Simulation summary

Crystal & Space group & Theory & n(Ir 5d) per atom summed over filled states & EF-referenced center of mass of the occupied Ir 5d partial DOS [eV] & n(Zn 3d) per atom summed over filled states & EF-referenced center of mass of the occupied Zn 3d partial DOS [eV] \\
\hline
CaIrZn3 & P4/nmm & r²SCAN & 8.7 & -2.33 & 10 & -7.20 \\